Simulation summary

crystal	space group	theory	energy above the ground-state hull [meV per atom]	cohesive energy Ec [eV per atom]	DOS at the Fermi level [per eV per atom]	band-structure Sommerfeld coefficient γ_band [mJ/(mol K²)]	ρ [g cm⁻³]	formation energy with SOC [eV per atom]
Ru4AuGa5	P4/mmm	r²SCAN	46	4.57	0.60	14.2	11.23	-0.287
LaPd6Pt6	Immm	r²SCAN	34	5.18	1.16	35.5	14.78	-0.355
YPt5	P6/mmm	r²SCAN	0.0	6.16	0.66	9.30	16.33	-0.717
MnAgAu	I4mm	r²SCAN	64	3.34	0.34	2.37	11.91	-0.174